First-principles data

| formula | space group | theory | result | experiment |
|---|---|---|---|---|
| MgTiPd14 | P4/mmm, No. 123 | r2SCAN meta-GGA | formation energy relative to the convex hull 23 meV per atom; E_coh 4.29 eV atom⁻¹; density of states at the Fermi level 0.91 per eV per atom; γ_band 34.2 mJ/(mol K²); density 10.85 g/cm3 | - |
| FrInPb | P4/nmm | r2SCAN meta-GGA | formation energy relative to the convex hull 14 meV per atom; density of states at the Fermi level 0.27 per eV per atom; γ_band 1.89 mJ/(mol K²); density 7.25 g/cm3; formation energy E_f calculated with spin–orbit coupling (SOC) -0.311 eV atom⁻¹ | - |
| CaAlAs | Pnma, No. 62 | r2SCAN meta-GGA | formation energy relative to the convex hull 84 meV per atom; E_coh 3.75 eV atom⁻¹; density of states at the Fermi level 0.08 per eV per atom; γ_band 0.57 mJ/(mol K²); density 3.31 g/cm3 | - |
| PtSbSe | Pmn21, No. 31 | r2SCAN meta-GGA | formation energy relative to the convex hull 42 meV per atom; E_coh 4.04 eV atom⁻¹; density of states at the Fermi level 0.51 per eV per atom; γ_band 3.63 mJ/(mol K²); density 9.69 g/cm3; formation energy E_f calculated with spin–orbit coupling (SOC) -0.428 eV atom⁻¹ | - |
| Pd2Zn | P2/m, No. 10 | r2SCAN meta-GGA | formation energy relative to the convex hull 27 meV per atom; E_coh 3.68 eV atom⁻¹; density of states at the Fermi level 0.36 per eV per atom; γ_band 2.52 mJ/(mol K²); density 10.78 g/cm3 | - |
| ordered Y3SiTe1.5S0.5 | C2/m, No. 12 | r2SCAN+rVV10 | formation energy relative to the convex hull 19 meV per atom; E_coh 5.41 eV atom⁻¹; density of states at the Fermi level 0.33 per eV per atom; γ_band 4.68 mJ/(mol K²); density 5.27 g/cm3; formation energy E_f calculated with spin–orbit coupling (SOC) -1.549 eV atom⁻¹ | - |
| Fe5Rh4Pd | P4/mmm | r2SCAN meta-GGA | formation energy relative to the convex hull 34 meV per atom; E_coh 5.10 eV atom⁻¹; density of states at the Fermi level 0.90 per eV per atom; γ_band 21.2 mJ/(mol K²); density 9.80 g/cm3 | - |
| Ba2Al7Sn | P-4m2, No. 115 | r2SCAN meta-GGA | formation energy relative to the convex hull 29 meV per atom; E_coh 3.53 eV atom⁻¹; density of states at the Fermi level 0.22 per eV per atom; γ_band 5.3 mJ/(mol K²); density 3.93 g/cm3; formation energy E_f calculated with spin–orbit coupling (SOC) -0.286 eV atom⁻¹ | - |
| HfZrCuIn | P4mm, No. 99 | r2SCAN meta-GGA | formation energy relative to the convex hull 103 meV per atom; E_coh 4.80 eV atom⁻¹; density of states at the Fermi level 0.63 per eV per atom; γ_band 5.92 mJ/(mol K²); density 9.69 g/cm3; formation energy E_f calculated with spin–orbit coupling (SOC) -0.213 eV atom⁻¹ | - |
| Sr5Mg4In | P4/mmm | r2SCAN meta-GGA | formation energy relative to the convex hull 54 meV per atom; E_coh 1.97 eV atom⁻¹; density of states at the Fermi level 0.82 per eV per atom; γ_band 19.2 mJ/(mol K²); density 2.99 g/cm3 | - |
| Ba2RuIr3O12 | Cm | r2SCAN meta-GGA | formation energy relative to the convex hull 54 meV per atom; E_coh 5.09 eV atom⁻¹; density of states at the Fermi level 0.25 per eV per atom; γ_band 10.8 mJ/(mol K²); density 7.49 g/cm3; formation energy E_f calculated with spin–orbit coupling (SOC) -1.454 eV atom⁻¹ | - |
| MgZr2N | R3m, No. 160 | r2SCAN meta-GGA | formation energy relative to the convex hull 74 meV per atom; E_coh 5.43 eV atom⁻¹; density of states at the Fermi level 0.56 per eV per atom; γ_band 5.32 mJ/(mol K²); density 5.05 g/cm3 | - |
| Sr2Al7Si | P-4m2, No. 115 | r2SCAN meta-GGA | formation energy relative to the convex hull 58 meV per atom; E_coh 3.57 eV atom⁻¹; density of states at the Fermi level 0.24 per eV per atom; γ_band 5.6 mJ/(mol K²); density 2.96 g/cm3 | - |
| SrMgSb2 | P4/nmm | r2SCAN+rVV10 | formation energy relative to the convex hull 27 meV per atom; E_coh 3.20 eV atom⁻¹; density of states at the Fermi level 0.18 per eV per atom; γ_band 1.68 mJ/(mol K²); density 4.98 g/cm3; formation energy E_f calculated with spin–orbit coupling (SOC) -0.863 eV atom⁻¹ | - |
| Ce2Br5F2 | Cmmm, No. 65 | r2SCAN+U | formation energy relative to the convex hull 88 meV per atom; density of states at the Fermi level 0.92 per eV per atom; γ_band 19.62 mJ/(mol K²); density 3.95 g/cm3 | - |
| MgNi2As | Cmcm, No. 63 | r2SCAN meta-GGA | formation energy relative to the convex hull 74 meV per atom; E_coh 3.79 eV atom⁻¹; density of states at the Fermi level 0.45 per eV per atom; γ_band 4.28 mJ/(mol K²); density 6.50 g/cm3 | - |
| SrCuPuS4 | P21/m, No. 11 | r2SCAN meta-GGA | formation energy relative to the convex hull 40 meV per atom; E_coh 4.51 eV atom⁻¹; density of states at the Fermi level 0.34 per eV per atom; γ_band 5.67 mJ/(mol K²); density 5.82 g/cm3; formation energy E_f calculated with spin–orbit coupling (SOC) -1.551 eV atom⁻¹ | - |
| Ti2AuGa2 | P4/mbm, No. 127 | r2SCAN meta-GGA | formation energy relative to the convex hull 31 meV per atom; E_coh 4.17 eV atom⁻¹; density of states at the Fermi level 0.40 per eV per atom; γ_band 4.70 mJ/(mol K²); density 8.81 g/cm3; formation energy E_f calculated with spin–orbit coupling (SOC) -0.492 eV atom⁻¹ | - |
| La6Al2CO | Fm-3m, No. 225 | r2SCAN meta-GGA | formation energy relative to the convex hull 0.0 meV per atom; E_coh 5.04 eV atom⁻¹; density of states at the Fermi level 0.48 per eV per atom; γ_band 11.3 mJ/(mol K²); density 5.63 g/cm3 | - |
| Hf2InN | P63/mmc, No. 194 | r2SCAN meta-GGA | formation energy relative to the convex hull 0.0 meV per atom; E_coh 6.11 eV atom⁻¹; density of states at the Fermi level 0.36 per eV per atom; γ_band 3.40 mJ/(mol K²); density 12.05 g/cm3; formation energy E_f calculated with spin–orbit coupling (SOC) -1.139 eV atom⁻¹ | - |
| CeAm4N5 | R-3m | r2SCAN meta-GGA | formation energy relative to the convex hull 0.0 meV per atom; E_coh 5.09 eV atom⁻¹; density of states at the Fermi level 0.92 per eV per atom; γ_band 21.6 mJ/(mol K²); density 12.37 g/cm3; formation energy E_f calculated with spin–orbit coupling (SOC) -1.468 eV atom⁻¹ | - |
| FeRuPtAl | F-43m, No. 216 | r2SCAN meta-GGA | formation energy relative to the convex hull 6 meV per atom; E_coh 5.65 eV atom⁻¹; density of states at the Fermi level 0.35 per eV per atom; γ_band 3.32 mJ/(mol K²); density 11.51 g/cm3; formation energy E_f calculated with spin–orbit coupling (SOC) -0.584 eV atom⁻¹ | - |
| 6H-BaCrO3 | - | r2SCAN+U | formation energy relative to the convex hull 65 meV per atom; density of states at the Fermi level 0.20 per eV per atom; γ_band 2.30 mJ/(mol K²); density 6.27 g/cm3 | - |
| ScHfC | Pmmn, No. 59 | r2SCAN meta-GGA | formation energy relative to the convex hull 45 meV per atom; E_coh 6.69 eV atom⁻¹; density of states at the Fermi level 0.62 per eV per atom; γ_band 4.38 mJ/(mol K²); density 7.71 g/cm3; formation energy E_f calculated with spin–orbit coupling (SOC) -0.688 eV atom⁻¹ | - |
| La3RuPt2 | P4/mmm, No. 123 | r2SCAN meta-GGA | formation energy relative to the convex hull 111 meV per atom; E_coh 5.73 eV atom⁻¹; density of states at the Fermi level 0.45 per eV per atom; γ_band 6.36 mJ/(mol K²); density 10.59 g/cm3; formation energy E_f calculated with spin–orbit coupling (SOC) -0.788 eV atom⁻¹ | - |
| Ca5Mg4Ga | P4/mmm, No. 123 | r2SCAN meta-GGA | formation energy relative to the convex hull 48 meV per atom; E_coh 2.17 eV atom⁻¹; density of states at the Fermi level 0.72 per eV per atom; γ_band 16.9 mJ/(mol K²); density 2.05 g/cm3 | - |
| In7Sn2Bi3 | P2/m, No. 10 | r2SCAN+rVV10 | formation energy relative to the convex hull 101 meV per atom; E_coh 2.68 eV atom⁻¹; density of states at the Fermi level 0.44 per eV per atom; γ_band 12.6 mJ/(mol K²); density 8.26 g/cm3; formation energy E_f calculated with spin–orbit coupling (SOC) 0.077 eV atom⁻¹ | - |
| Y5Si4 | P21/c | r2SCAN meta-GGA | formation energy relative to the convex hull 18 meV per atom; E_coh 5.19 eV atom⁻¹; density of states at the Fermi level 0.60 per eV per atom; γ_band 12.69 mJ/(mol K²); density 4.39 g/cm3 | Y5Si4 (phase not stated): density 4.51 g/cm³ (X-ray) |
| Ru2Rh9Pt | P4/mmm, No. 123 | r2SCAN meta-GGA | formation energy relative to the convex hull 14 meV per atom; E_coh 5.60 eV atom⁻¹; density of states at the Fermi level 1.11 per eV per atom; γ_band 31.6 mJ/(mol K²); density 13.26 g/cm3; formation energy E_f calculated with spin–orbit coupling (SOC) -0.002 eV atom⁻¹ | - |
| ordered Sr0.5Ca0.5Pt4B | P6/mmm, No. 191 | r2SCAN meta-GGA | formation energy relative to the convex hull 0.0 meV per atom; E_coh 5.87 eV atom⁻¹; density of states at the Fermi level 0.44 per eV per atom; γ_band 6.24 mJ/(mol K²); density 14.39 g/cm3; formation energy E_f calculated with spin–orbit coupling (SOC) -0.699 eV atom⁻¹ | - |
| CrTi4Te8 | C2/m, No. 12 | r2SCAN+rVV10 | formation energy relative to the convex hull 4 meV per atom; E_coh 4.13 eV atom⁻¹; density of states at the Fermi level 0.45 per eV per atom; γ_band 13.8 mJ/(mol K²); density 6.23 g/cm3; formation energy E_f calculated with spin–orbit coupling (SOC) -0.779 eV atom⁻¹ | - |
| AgIr5S8 | F-43m, No. 216 | r2SCAN meta-GGA | formation energy relative to the convex hull 104 meV per atom; E_coh 4.81 eV atom⁻¹; density of states at the Fermi level 0.42 per eV per atom; γ_band 13.7 mJ/(mol K²); density 8.82 g/cm3; formation energy E_f calculated with spin–orbit coupling (SOC) -0.372 eV atom⁻¹ | - |